compound & space group & method & result \\
\hline
Ca2InGa3P4 & P3m1 & LDA & crystal density 4.23 g/cm3; electronic DOS g(E_F) 0.01 per eV per atom \\
CaGa2S4 & Cccm & r2SCAN & crystal density 3.29 g/cm3; E_hull (compound itself excluded from the hull) 18 meV/atom; cohesive energy 4.10 eV/atom \\
CsZn2AlTe4 & P2 & r2SCAN & crystal density 4.22 g/cm3; cohesive energy 2.75 eV/atom \\
TlMg2Br6 & P-1 & r2SCAN+rVV10 & crystal density 4.71 g/cm3; cohesive energy 2.97 eV/atom \\